Calculated properties

We ran r2SCAN meta-GGA on tetragonal MgTi2Mo (P4/mmm) and found that its permittivity at 633 nm (ε1) is 2.6 and its permittivity at 633 nm (ε2) is 22.
We ran r2SCAN meta-GGA on orthorhombic YNbC2 (Pnma) and found that its permittivity at 633 nm (ε1) is 4.3 and its permittivity at 633 nm (ε2) is 17.